First-principles data

rhombohedral (H3O)CoBr3 in R3c
functional: r2SCAN
average volume per atom: 17 Å^3/atom